Calculated properties

BiAu2BaAs [No. 11] | HSE06 | computed band gap with spin-orbit coupling: 0.00 eV
HfZr2TiO8 [P-42m], +0.5% biaxial strain in the (100) plane | PBEsol | computed band gap: 3.42 eV
AlGaZnTe4 [No. 82] | r²SCAN+rVV10 | field gradient Vzz (Zn): 0.25 ×10²¹ V/m² | field gradient's asymmetry (Zn): 0.00 | quadrupole coupling size (Zn): 0.736 MHz | highest NQR line (Zn): 0.221 MHz | field gradient Vzz (Ga): 0.21 ×10²¹ V/m² | field gradient's asymmetry (Ga): 0.00
CsRbAu4P2 [I-4m2] | r²SCAN + spin-orbit coupling | valence spin splitting: 0.00 meV | conduction spin splitting: 0.00 meV | conduction spin splitting coefficient α: 0.18 eV Å
VSrRbBr6 [No. 163] | r²SCAN+U+rVV10 | field gradient Vzz (Rb): -0.58 ×10²¹ V/m² | field gradient's asymmetry (Rb): 0.00 | quadrupole coupling size (Rb): 1.88 MHz | highest NQR line (Rb): 0.938 MHz | field gradient Vzz (Sr): 3.34 ×10²¹ V/m² | field gradient's asymmetry (Sr): 0.00
C13H10N2O4 [No. 2] | r²SCAN+rVV10 | energy above hull: 443 meV/atom | cohesive energy: 5.04 eV/atom | density: 1.58 g/cm³
NbBa2TlO6 [No. 225] | G0W0 from r²SCAN, with spin-orbit coupling where it matters, at 300 K | density-of-states mass of the electrons by G0W0: 0.66 mₑ
PaYPb2S6 [No. 146] | r²SCAN+rVV10 | energy above hull: 28 meV/atom | cohesive energy: 5.06 eV/atom | density: 5.73 g/cm³ | formation energy with spin-orbit coupling: -1.422 eV/atom
ferroelectric LiNbO3 [R3c], In on Li's site | HSE06 (remark: further charges may be stable) | emission width at 300 K (hole capture at charge +1): 0.45 eV
Cl3F [No. 36] | HSE06+D3 (remark: without LO-TO splitting) | highest zone-center phonon frequency: 719 cm⁻¹
Zn3PdBa2 [No. 69] | r²SCAN | nearest neighbours (Pd–Zn): 2.58 Å | nearest neighbours (Ba–Pd): 3.41 Å | nearest neighbours (Ba–Zn): 3.45 Å
PtMg2Sr [No. 63], neutral Pt vacancy, Pt-rich chemical potentials | r²SCAN | formation energy: 2.75 eV